First-principles data

r²SCAN predicts that TaW2B (No. 141) has a formation energy of -0.44 eV/atom.